Computed values

1. CsRbSe [P4/nmm]: DFT (PBEsol) crystallographic density D_x 3.69 g/cm^3
2. Ti4P3 [I-43d]: r2SCAN meta-GGA crystallographic density D_x 4.64 g/cm^3, energy relative to competing phases 39 meV/atom, cohesive energy 5.37 eV atom⁻¹, DOS at the Fermi level 0.62 per eV per atom; vs experiment: density 4.615 g/cm³ (X-ray)